DFT results

With r²SCAN, we obtain for Pd$_5$Ge (C2/m, no. 12) a B$_0$ of 170 GPa.
With r²SCAN, we obtain for NiCo$_5$Ge$_3$ (Pnma, no. 62) a B$_0$ of 191 GPa.
With r²SCAN, we obtain for Cu$_6$PdNi (P4/mmm, no. 123) a B$_0$ of 173 GPa.
Calculations on Cs$_2$GeCl$_2$Br$_2$ (I4/mmm, no. 139) with GGA-PBEsol yield a B$_0$ of 19 GPa.
Calculations on GaMn$_3$C (Pm$\bar{3}$m, no. 221) with r2SCAN+rVV10 yield a B$_0$ of 118 GPa.
With r²SCAN, we obtain for RuAgF$_6$ (P$\bar{3}$1c, no. 163) a B$_0$ of 16 GPa.
With r²SCAN, we obtain for Pt$_7$ZrSi$_2$ (I4/mmm, no. 139) a B$_0$ of 234 GPa.
With r²SCAN, we obtain for FeB-type PtY (Pnma, no. 62) a B$_0$ of 111 GPa.
Calculations on CoZr$_3$ (Cmcm, no. 63) with r²SCAN yield a B$_0$ of 99 GPa.
Calculations on ordered Ta$_{0.75}$Nb$_{0.25}$Fe$_2$ (R3m, no. 160) with r²SCAN yield a B$_0$ of 194 GPa.
Calculations on Ga$_6$CoSr$_2$ (C2/m, no. 12) with r²SCAN yield a B$_0$ of 46 GPa.
With r2SCAN+rVV10, we obtain for C$_{16}$H$_{14}$N$_2$O$_4$ (P$\bar{1}$, no. 2) a B$_0$ of 20 GPa.
Calculations on RhFr$_2$F$_5$ (P4/mmm, no. 123) with GGA-PBEsol yield a B$_0$ of 25 GPa.
With r²SCAN, we obtain for AlPt$_2$Sr$_2$ (Fdd2, no. 43) a B$_0$ of 68 GPa.
With PET-OMat-S (machine-learned potential), we obtain for Cr$_2$W$_8$NbTi$_3$Ta$_2$ (Pm, no. 6) a B$_0$ of 219 GPa.
With PET-OMat-S (machine-learned potential), we obtain for As$_2$Te$_2$Se (P2$_1$/m, no. 11) a B$_0$ of 15 GPa.
With GGA-PBEsol, we obtain for ScYO$_3$ (Pnma, no. 62) a B$_0$ of 176 GPa.
Calculations on Re$_2$Sm$_3$O$_9$ (P$\bar{1}$, no. 2) with r²SCAN yield a B$_0$ of 151 GPa.
With r²SCAN, we obtain for BaFePdP2 (F222) a B$_0$ of 72 GPa.
Calculations on maricite-type FeNaPO$_4$ with r2SCAN+U yield a B$_0$ of 95 GPa.
With r2SCAN+rVV10, we obtain for Sn$_3$MgCa$_2$Te$_6$ (C2/m, no. 12) a B$_0$ of 44 GPa.
With r2SCAN+U+rVV10, we obtain for TiSe$_2$O$_5$ (C2/c, no. 15) a B$_0$ of 45 GPa.
With r²SCAN, we obtain for NbAlO$_4$ (I4$_1$md, no. 109) a B$_0$ of 230 GPa.
Calculations on CuBaPS$_4$ (I$\bar{4}$, no. 82) with r2SCAN+rVV10 yield a B$_0$ of 37 GPa.